Simulation summary

r2SCAN gives Ti5Ta7C8 (space group R3m) a M_tot per f.u. of 0.00 μB.

HSE06 gives InGaAl2Te6 (space group P21) a total magnetic moment per formula unit of 0.00 μB.

LDA gives Li2ReBr6 (space group P-31m) (remark: not the ground state) a magnetic moment of 3.00 μB per formula unit.

r2SCAN gives Rb2CdSiO4 (space group C2221) a magnetic moment of 0.00 μB per formula unit.

PBEsol predicts that NiAgMn3 (space group Cm) (remark: another spin order may be lower) has a total magnetic moment of 11.10 μB/formula unit.

r2SCAN gives Sc3MgB4N2 (space group R-3m) a magnetic moment of 0.00 μB per formula unit.

r2SCAN+rVV10 predicts that Mg2WSe5 (space group P-1) has a magnetic moment of 0.00 μB/formula unit.

rev-vdW-DF2 gives PbSbO2Cl (space group I4mm) a total magnetic moment of 0.00 μB/formula unit.

PBEsol gives VFe3 (space group Pm-3n) (remark: doubtful; another spin order may be lower) a total magnetic moment of 5.02 μB per formula unit.

PBEsol predicts that KTiSe2 (space group R-3m) (remark: the magnetic order is undecided) has a total spin moment of 0.87 μB/formula unit.

PBEsol predicts that PrCoSi (space group P4/nmm) (remark: other calculations of this phase find no net moment) has a net moment of 1.85 μB/formula unit.

PBE gives Bi2Ge2S5 (space group P-3m1) a total magnetization of 0.00 μB per formula unit.

r2SCAN predicts that Ba2ZnGa (space group P21/m) has a magnetic moment per formula unit of 0.57 μB.

r2SCAN predicts that CoAlB (space group Cmcm) has a total magnetic moment of 0.00 μB per formula unit.

r2SCAN+rVV10 gives CuHgZnAlTe4 (space group I-4) a total magnetic moment of 0.00 μB per formula unit.

r2SCAN gives HfZrO (space group P21/c) a net magnetic moment of 0.00 μB per formula unit.

r2SCAN predicts that Hf2Co3Al (space group P63/mmc) (remark: the magnetic order is undecided) has a total magnetization of 0.00 μB per formula unit.

r2SCAN gives Ba2CoRhGa6 (space group R-3m) a total magnetic moment per formula unit of 0.00 μB.

HSE06 gives Ni2AlO4 (space group Fd-3m) a total magnetization of 3.00 μB per formula unit.

r2SCAN+rVV10 gives Li2SnF6 (lithium hexafluorostannate) (space group P-31m) a magnetic moment per formula unit of 0.00 μB.

r2SCAN predicts that MnAu2Sn3 (space group P-4m2) has a total magnetic moment of 4.52 μB/formula unit.

PBEsol gives monoclinic tricobalt tetraselenide a total magnetic moment per formula unit of 0.32 μB.

r2SCAN+rVV10 gives Th2OsGe (space group P21/m) a total magnetic moment of 0.00 μB per formula unit.

PBE+D3(BJ) gives WReSe4 (space group P-6m2) a magnetic moment of 0.40 μB per formula unit.

r2SCAN predicts that Ti3Zn2Ga (space group Cmmm) has a M_tot per f.u. of 0.00 μB.

PBEsol+SOC predicts that Dy2AuAl6Si4 (space group R-3m) (remark: not the ground state) has a magnetic moment per formula unit of 8.96 μB.

r2SCAN gives CuGe (space group Imma) a total spin moment per formula unit of 0.00 μB.

r2SCAN+rVV10 predicts that LaBi3Se6 (space group P21/m) has a total magnetization of 0.00 μB per formula unit.

r2SCAN+U predicts that CuHg3O4 (space group P21/c) has a magnetic moment of 0.00 μB/formula unit.

r2SCAN predicts that CaYH4 (space group P4/mmm) has a total magnetic moment of 0.00 μB/formula unit.

OFR2 predicts that TaIrTiAl (space group F-43m) (remark: not the ground state) has a net moment per formula unit of 2.86 μB.

vdW-DF-cx gives C14 ScFe2 a magnetic moment of 2.5 μB/formula unit.